Simulation summary

[r2SCAN+rVV10] P4/mmm CoPt(001) on Pnma NiSi(001): ideal work of separation (W_sep) = 4.19 J/m², closest atomic contact across the interface = 2.20 Å, contact potential = -0.192 eV
[r2SCAN+rVV10 shifted to the HSE06 gap] Cs4Pa3US12 (Im-3m): RI (long-wavelength limit) = 2.68, optical dielectric constant = 7.17, real part of the complex refractive index at 589 nm = 3.40, direct optical absorption onset E_onset at 1 μm⁻¹ = 1.76 eV, computed optical absorption onset relative to Eg = 0.01 eV, direct optical absorption onset E_onset at 10 μm⁻¹ = 1.86 eV
[r2SCAN+Gutzwiller with U = 4.1 eV] Ti₃Ge (I4̄, No. 82), u: 4.1: mass enhancement in the Gutzwiller approximation = 1.10, √⟨m_z²⟩ on the most magnetic site (DFT+Gutzwiller) = 1.58 Bohr magnetons
[PBEsol+DMFT at 600 K] VNaO₂ (R3̄m, No. 166): minimum of the magnetic-ion character at the VBM and at the CBM (DMFT, 0 if gapless or if the gap is set by a wide band) = 86 %
[r2SCAN+rVV10] AgBi2Se3Cl (P21/m): formation enthalpy = -0.54 eV atom⁻¹
[r2SCAN+rVV10] C₁₀H₁₃N₃O (P1̄, No. 2): principal component of the electric field gradient at the oxygen site = 14.1 ×10²¹ V/m², asymmetry parameter of the electric field gradient at O = 0.30, modulus of the oxygen nuclear quadrupole coupling e²Qq/h = 8.75 MHz, highest pure quadrupole resonance frequency of oxygen = 2.58 MHz
[r²SCAN] (100) Ca₂TeO₅ surface (C2/c, No. 15), terminated by Ca over 2 O: surface energy γ = 0.97 J/m²
[r²SCAN] MgO₂ (magnesium peroxide) (Pa3̄, No. 205), T/K = 300: size of cubic forces relative to harmonic forces in per cent for classical thermal motion = 19, percent of heat-carrying phonon scattering due to four-phonon processes = 7, percentage contribution of tunneling to thermal conductivity = 2
[r²SCAN] Fe2CoNi3 (Cmmm): optical dielectric constant (real part, 633 nm) = -3.6, imaginary part of the dielectric function at 633 nm = 31
[PBEsol] GaZr₃C (Pm3̄m, No. 221): K0 = 146 GPa
[r²SCAN] FeNiTe₃ (P6̄c2, No. 188): magnitude of ms(Fe) with SOC = 2.93 Bohr magnetons
[r2SCAN+rVV10] MgSb₃ (Im3̄m, No. 229): atomic volume = 27.6 Å^3/atom
[r2SCAN+rVV10] alpha-NaFeO2-type HfSrN₂ (R3̄m, No. 166): modulus of rigidity (G) = 126 GPa, modulus of elasticity in tension = 304 GPa
[r2SCAN+rVV10 with HSE06 band edges] InAgGeTe₄ (I4̄, No. 82), fluorine on the tellurium site (F_{Te}), under the most favorable growth conditions for the defect: defect formation energy at the valence band maximum (q = +1) = 0.94 eV, defect formation energy at the valence band maximum (q = 0) = 1.62 eV, defect formation energy at the valence band maximum (q = -1) = 2.03 eV
[GW (G0W0@r2SCAN)] Ca₃GeN₃ (R3̄, No. 148): computed band gap = 1.53 eV
[r²SCAN] RhSbSe (Pmn21): optical absorption per unit volume of a small spherical particle in water between 400 and 700 nm = 7.7 μm²/μm³, optical absorption per unit volume of a small spherical particle in water between 700 and 1350 nm = 1.1 μm²/μm³
[r²SCAN] Pu₃AlCs₂O₁₂ (R3̄m, No. 166): electron effective mass for density of states calculations = 2.6 m_e, NC (300 K) = 1e+20 per cm³, ΔE to next CB (same spin) = 0.05 eV, energy offset to the CBM of the other spin channel = 0.32 eV, mh* = 39 m_e, mh* (DOS) = 17 m_e
[r²SCAN] Sn₂PdSc₆ (P6̄2m, No. 189): elastic constant C11 = 132 GPa, elastic constant C12 = 43.7 GPa, elastic constant C13 = 66.8 GPa, elastic constant C33 = 82.6 GPa, elastic constant C44 = 51.4 GPa
[r²SCAN] (001) CrCu₂Ba₂F₁₂ surface (P1̄, No. 2), terminated by F over F: displacement of surface fluorine atoms away from the middle of the slab = -0.20 Å
[r2SCAN+rVV10] Zr₃Te₂S₄ (P3m1, No. 156): atomic volume = 25.5 Å^3/atom
[r²SCAN] Zr₆CBi (R3̄, No. 148): Bi 6p orbital occupancy per atom = 3.6, band center ε_6p − EF of occupied Bi states = -3.61 eV
[r²SCAN] (100) OsSbS surface (P2₁/c, No. 14), terminated by S over Os: displacement of surface sulfur atoms away from the middle of the slab = -0.14 Å
[r2SCAN with HSE06 band edges] Ag2Ta4O11 (R-3c), Sm on Ag's site (remark: further charges may be stable; 4f levels left out): (+2/+1) CTL above the VBM = 4.12 eV, (+2/+1) CTL below the CBM = 0.00 eV, (+1/0) CTL above the VBM = 4.13 eV, (+1/0) CTL below the CBM = 0.00 eV
[HSE06] α-quartz silica, vacancy-sulfur pair (V_{Si}–S_{O}) (remark: S_O–v_Si(-4) may not be converged; shallow levels aren't counted): most negative stable charge state = -4 e
[HSE06] MoWTe₄ (Cmm2, No. 35): computed Eg (direct) = 1.45 eV, computed Eg^SOC = 1.07 eV, computed smallest direct gap including spin–orbit coupling (SOC) = 1.16 eV
[Boltzmann equation in the hybrid HSE06] ScLu₂LaBa₃O₉ (R3, No. 146), temperature: 300: average κL at 300 K (HSE06, BTE) = 1.58 W/m-K, smallest eigenvalue of κ_lat (HSE06, phonon BTE, T = 300 K) = 1.44 W/m-K, ratio of largest to smallest principal lattice thermal conductivity at 300 K from the phonon Boltzmann equation at the HSE06 level = 1.29, mean fractional phonon linewidth ⟨Γ/ω⟩ at T = 300 K from HSE06 = 5.0 %, off-diagonal share of the phonon thermal conductivity at 300 K calculated with HSE06 = 29 %
[r2SCAN and r2SCAN+rVV10] NbBa₃As₃O (Pnma, No. 62): frequency of the highest polar LO mode = 673 cm-1
[r2SCAN+U] NpK₃Br₆ (P2₁/c, No. 14): formation enthalpy = -1.99 eV atom⁻¹
[r²SCAN] K₂C₂O₄ (potassium oxalate) (Pbam, No. 55): principal component of the electric field gradient at the potassium site = 0.93 ×10²¹ V/m², asymmetry parameter of the electric field gradient at K = 0.24, modulus of the potassium nuclear quadrupole coupling e²Qq/h = 1.35 MHz, highest pure quadrupole resonance frequency of potassium = 0.683 MHz, principal component of the electric field gradient at the carbon site = 3.88 ×10²¹ V/m², asymmetry parameter of the electric field gradient at C = 0.19
[r²SCAN] CuCoY₂ (Amm2, No. 38): elastic constant C44 = 25.7 GPa, elastic constant C55 = 28.0 GPa, elastic constant C66 = 33.9 GPa
[r2SCAN with HSE06 band edges] rhombohedral gallium fluoride, sulfur on the fluorine site (S_{F}) (remark: further charges may be stable): 0–0 transition energy for hole capture starting from charge state -1 = 5.62 eV, dFC (hole capture, initial charge state -1) = 1.42 eV, average phonon energy ⟨ħω⟩ for hole trapping at a defect of charge -1 = 51 meV, HR factor S, lower limit (h⁺ capture, charge state -1) = 27.8, classical barrier for nonradiative hole capture in charge state -1 = 3.10 eV, peak photon energy emitted if hole capture by the -1 charge state is radiative = 4.20 eV
[r2SCAN+D3(BJ)] SnHfS₂Te₂ (P2/m, No. 10), free-standing 2D crystal, 1L: cleavage energy Ecl = 0.31 J/m²